| Compound | Symmetry | Theory | Total magnetic moment [μB per formula unit] |
|---|---|---|---|
| BaCoS2 | P4/nmm, No. 129 | revPBE | 0.18 |
| Fe3Ni2CuSi12 | P4/mmm | r²SCAN | 0.00 |
| Cs6GaBi3 | P21/m, No. 11 | r2SCAN+rVV10 | 0.00 |
| FeCo4Mn | P3m1, No. 156 | r²SCAN | 13.49 |
| Pb5Ta2O8I4 | P1, No. 1 | r²SCAN | 0.00 |
| stibnite Sb2S3 | Pnma | r2SCAN+D4 | 0.00 |
| Cd2ZnO3 | Imm2, No. 44 | r2SCAN+rVV10 | 0.00 |
| MoReTe4 | P-6m2, No. 187 | LDA | 0.04 |
| Fe2Pt2O7 | P21/c, No. 14 | r2SCAN+U | 0.00 |
| MgCo2Ni2Ga3 | P4/mmm | r²SCAN | 0.00 |
| CaGe(BO3)2 | R-3, No. 148 | r²SCAN | 0.00 |
| Ga4SnSb2Te | I-42m, No. 121 | r2SCAN+rVV10 | 0.00 |